Computed values

formula, symmetry, system, theory, E_vac − EF [eV]
hexagonal Y3Mg3IrPdCu, #174, "(0001) facet, outermost layer Y3Cu, subsurface Mg3IrPd", r2SCAN meta-GGA, 3.09
monoclinic Hf4ZrC2N3, #12, "(1 0 0) facet, d_slab = 14.0 Å", HSE06 hybrid DFT, 3.74